DFT results

## Li2GeO3 in C2/m
r2SCANh results
magnetic moment: 0.00 μB per formula unit

## IrWSe5 in P21/m
r2SCAN+rVV10 results
magnetic moment: 0.00 μB per formula unit

## TlCuAlF6 in C2
r2SCAN+U results
magnetic moment: 1.00 μB per formula unit

## sursassite (Mn2Al3Si3O11(OH)3)
HSE06 results
remark: in its own antiferromagnetic order
magnetic moment: 0.00 μB per formula unit

## V2MoO8 in P1
r2SCAN results
magnetic moment: 0.00 μB per formula unit

## CrFeSb4 in P2/m
r2SCAN results
magnetic moment: 0.00 μB per formula unit

## KTiS2 in P63/mmc
r2SCAN results
magnetic moment: 0.00 μB per formula unit

## Li5VCl8 in Cmmm
r2SCAN+U results
magnetic moment: 0.00 μB per formula unit

## Sc12Fe6Sn in Im-3
r2SCAN results
magnetic moment: 7.73 μB per formula unit

## CuHgF5 in C2/m
WC results
remark: other calculations of this phase find no net moment
magnetic moment: 1.04 μB per formula unit

## Cu2Cl3 in R-3c
PBE+D3(BJ) results
remark: another spin order may be lower
magnetic moment: 1.00 μB per formula unit

## P3N3Br8 in Cm
r2SCAN+D4 results
magnetic moment: 0.00 μB per formula unit

## Gd3NbO7 in Cmcm
r2SCAN+rVV10 results
remark: the magnetic order is undecided
magnetic moment: 0.00 μB per formula unit

## Na3ErCl6 in P21/c
HISS results
remark: other calculations of this phase find no net moment
magnetic moment: 3.0 μB per formula unit

## MnFeNi6 in P4/mmm
LDA results
magnetic moment: 9.40 μB per formula unit

## LaTa3O9 in P21/m
HSE06 results
magnetic moment: 0.00 μB per formula unit

## CsCl-type LaCd
r2SCAN results
magnetic moment: 0.4 μB per formula unit

## SrMnO3 in Pm-3m
r2SCAN results
magnetic moment: 0.00 μB per formula unit

## Cu2O(SeO4) in C2/m
r2SCAN+rVV10 results
magnetic moment: 0.00 μB per formula unit

## Ti5NbCo4 in P4/mmm
optB88-vdW results
magnetic moment: 2.34 μB per formula unit

## CdCoO3 in P4/mmm
PBEsol results
remark: another spin order may be lower
magnetic moment: 2.38 μB per formula unit

## Cu2ThSe4 in Cccm
r2SCAN+rVV10 results
magnetic moment: 0.00 μB per formula unit

## Fe7Ni3 in C2/m
GAM results
magnetic moment: 21.08 μB per formula unit

## Zr2CuPdAl2 in C2/m
PBEsol results
remark: another spin order may be lower
magnetic moment: 0.97 μB per formula unit

## PuCd3 in Pm-3m
TM results
remark: not the ground state
magnetic moment: 0.00 μB per formula unit

## Cu2ZnHfO4 in P-3m1
PBE results
magnetic moment: 0.22 μB per formula unit

## Fe3Se4 in P-42m
r2SCAN results
magnetic moment: 0.00 μB per formula unit

## CsAlSb4 in Pnma
HSE06 results
magnetic moment: 0.00 μB per formula unit

## CdZn7Se8 in F-43m
HSE06 results
magnetic moment: 0.00 μB per formula unit

## Co4Pt4Ni in I4/mmm
HSE12s results
magnetic moment: 11.16 μB per formula unit

## Fe2Be13B in R-3m
r2SCAN results
remark: the magnetic order is undecided
magnetic moment: 1.83 μB per formula unit

## ScI3 in P63/mmc
r2SCAN+rVV10 results
magnetic moment: 0.00 μB per formula unit